Simulation summary

1. TiWC₂ [P4̄m2, no. 115]: MACE-MPA-0 (machine-learned potential) unit-cell volume 50.81 Å³, number of atoms in the cell 4